## Pd4FeTi in Cmmm
DFT (r2SCAN) results
average Bader volume per Ti atom: 9.3 Å3
average Bader volume per Fe atom: 11.6 Å3
average Bader volume per Pd atom: 16.6 Å3